Computed values

crystal  space group  functional  result
NbAu₄  I4/mmm  r2SCAN+D3(BJ)+SOC  unit cell volume 170.5 Å³; number of formula units Z 2
Nb₂Te₅  Pnma  r2SCAN+rVV10  cell volume (28 atoms) 779.8 Å³
Mg₂LuSbO₆  C2/m  PBEsol  unit cell volume (20 atoms) 235.8 Å³; volume per atom 11.79 Å³
K₂AuI₂Br₃  P1  r²SCAN  unit cell volume (Z = 1) 299.0 Å³; volume per atom 37.37 Å³
WSiC2  R3m  PET-OMat-S (machine-learned potential)  unit cell volume (hexagonal axes, Z = 3) 140.5 Å³
ScTa₄Mn₅  P4/mmm  r²SCAN  unit cell volume 153.1 Å³; number of atoms in the cell 10
CaLa₂PdO₆  P2₁/c  r²SCAN  volume of the conventional unit cell (Z = 2) 273.4 Å³
InGeP  P6₃mc  PBEsol  unit cell volume (Z = 2) 125.4 Å³
Ag₂YAsO₄  P2/m  r²SCAN  cell volume V 109.4 Å³; number of formula units Z 1
AuGa2  Fm-3m  rev-vdW-DF2  conventional cell volume 236.4 Å³; number of formula units Z 4; volume per atom 19.70 Å³
Y₃Pd₂Ag₃  P6̄2m  r²SCAN  cell volume (Z = 1) 174.2 Å³; volume per atom 21.77 Å³
InAlAsP  P3m1  PET-MAD-S 1.6 (machine-learned potential)  conventional cell volume 97.17 Å³; number of formula units Z 1
alpha-Mn₃O₄  -  vdW-DF2  volume of the unit cell 333.5 Å³; number of atoms in the cell 28
BiSb₃SeTe₅  P1  PET-OMAD-S+D3(BJ) (machine-learned potential)  unit cell volume 292.4 Å³; number of formula units Z 1
Cs₇Ag₄  C2/m  PBEsol  cell volume V 1654 Å³; number of formula units Z 2
Ti₄Mn₃Ga  P4/mmm  r²SCAN  unit cell volume (Z = 1) 112.8 Å³
Li₂RhIn  F4̄3m  HISS  unit cell volume (16 atoms) 244.0 Å³
Y₂HfTaN₄  P2/m  r²SCAN  unit cell volume 100.0 Å³; number of atoms in the cell 8
ZrTaC  C2/m  r²SCAN  unit-cell volume (12 atoms) 184.4 Å³
AuAgF₆  P312  PBEsol  unit cell volume (Z = 1) 116.8 Å³
Ti₄GeN₂O  Amm2  HSE06  volume of the unit cell (Z = 2) 178.0 Å³
K2AlF5  P4/mmm  sX-LDA  unit cell volume 117.2 Å³; number of atoms in the cell 8
BaCO3  R3m  r2SCAN+rVV10  cell volume (hexagonal axes, Z = 3) 216.3 Å³
GaAl3N4  Cm  LDA  cell volume V 166.8 Å³; number of formula units Z 2; volume per atom 10.42 Å³